{"formula": "Sc8Te", "sg": "I4/mmm", "xc": "r²SCAN", "mean ε2 over 800–2500 nm (interband only, no Drude term)": 36}
{"formula": "LiCaInF6", "sg": "P3", "xc": "GW (G₀W₀@HSE06)", "calculated energy band gap [eV]": 8.72}
{"formula": "Sn2ScSr3O9", "sg": "P-3m1, #164", "xc": "r²SCAN", "magnetization M [μB/atom]": 0.07}
{"formula": "Hf2ON2", "sg": "P1, #1", "xc": "HSE06", "calculated min. direct gap [eV]": 3.28, "calculated band-gap energy (incl. SOC) [eV]": 3.16, "calculated smallest direct gap including spin–orbit coupling (SOC) [eV]": 3.27}